Computed values

At the DFT (r2SCAN) level, LiOs2O6 in P321 shows a unit cell volume of 265.9 Å³ and a number of atoms in the cell of 27.